r²SCAN+rVV10 gives Be₃TeSe₂ (space group P3₁, no. 144) a volume of the unit cell of 337.9 Å³ and a number of atoms in the cell of 18.